Calculated properties

Na3NbSe4 in I-43m / HSE06 hybrid DFT / calculated smallest direct gap 2.080 eV / hole mass (harmonic mean over directions) 0.647 m_e
WAlN3 in Ama2, no. 40 / DD-RSH-CAM / calculated smallest direct gap 3.550 eV
ordered AlP0.4Sb0.6 in R3m, no. 160 / PBE0-1/3 / calculated smallest direct gap 2.194 eV
TiSi3C4 in P-4m2, no. 115 / GW (G₀W₀@PBE) / calculated smallest direct gap 1.928 eV
HgI in I4/mmm, no. 139, -1% biaxial strain in the (001) plane / GW (G₀W₀@r2SCAN) / calculated smallest direct gap 3.138 eV
Ge3H10Cl2N2O4 in P-1 / HSE06+D3(BJ) / calculated smallest direct gap 5.752 eV
Ca2SrN2 in P-3m1, no. 164 / DFT-LDA / calculated smallest direct gap 1.775 eV
(010)-oriented WBa3O6 surface in C2/m, no. 12, 9.1 Å film / HSE12 / calculated smallest direct gap 3.745 eV
BiAg2LiCl6 in R3, no. 146 / HSE06 hybrid DFT / calculated smallest direct gap 4.409 eV
ordered Li2ScAlSe1.5S2.5 in P1, no. 1 / ωB97X / calculated smallest direct gap 8.406 eV
Ba3HfZr2O9 in P-3m1 / evGW0@r2SCAN / calculated smallest direct gap 5.322 eV
(100)-oriented AgYS2 surface in C2/m, no. 12, 13.0 Å film / HSE06 hybrid DFT / calculated smallest direct gap 3.061 eV
BiLi4K2Sb in Pmm2, no. 25, -2.25% uniaxial strain along [001] / WC / calculated smallest direct gap 0.595 eV
Zn2CdCaS4 in Amm2, no. 38, +0.75% uniaxial strain along [100] / HSE06 hybrid DFT / calculated smallest direct gap 2.808 eV
ZrBiLaCaO6 in R3, no. 146, on the lattice of SrLaBiZrO6 / vdW-DF-cx / calculated smallest direct gap 3.628 eV
CaMg3O4 in Cmmm, no. 65 / HSE06 hybrid DFT / calculated smallest direct gap 5.777 eV